monoclinic CdV2O6 (cadmium metavanadate) (C2/m), using the ZnV2O6 cell parameters / DFT (PBEsol) / avg. NN distance rNN 1.753 Å / mean distance d_avg of the 4 nearest atoms from the Cd site 2.230 Å
cubic Co1 Ga1 Pt1 Sc1 (1 1 0) surface (F-43m), film 6.5 angstroms in thickness / DFT (PBEsol) / avg. NN distance rNN 2.550 Å / slab thickness between the outermost nuclei 4.609 Å / shortest interatomic distance d_min 2.402 Å
hexagonal Fe1 Hf2 Mn3 (10-10) surface (P6_3/mmc), film 12.5 angstroms in thickness / r2SCAN meta-GGA / avg. NN distance rNN 2.667 Å / slab thickness between the outermost nuclei 12.08 Å / shortest interatomic distance d_min 2.520 Å
monoclinic MoSe2 (molybdenum diselenide) (C2/m), +2.25% biaxial (100) strain at constant perpendicular cell length / r²SCAN+rVV10 / avg. NN distance rNN 2.550 Å / shortest Mo–X distance (X in the first shell) 2.512 Å / longest Mo–neighbour distance in the first coordination sphere 2.851 Å
monoclinic Au5 Cu2 (0 0 1) surface (C2/c), film 10.8 angstroms in thickness / r2SCAN meta-GGA (remark: doubtful: the cells may differ in a second way, such as a distortion that only some of them made, so their differences needn't come from the stated change) / avg. NN distance rNN 2.569 Å / slab thickness between the outermost nuclei 9.686 Å / shortest interatomic distance d_min 2.490 Å
orthorhombic Ga4 La1 Sc2 (1 0 0) surface (Immm), film 4.1 angstroms in thickness / r2SCAN meta-GGA / avg. NN distance rNN 2.655 Å / slab thickness between the outermost nuclei 2.258 Å / shortest interatomic distance d_min 2.455 Å
rhombohedral Cd1 H6 Pt1 (R-3), using the PdPtH6 cell parameters / r2SCAN meta-GGA / avg. NN distance rNN 1.677 Å / mean distance d_avg of the 6 nearest atoms from the Cd site 2.034 Å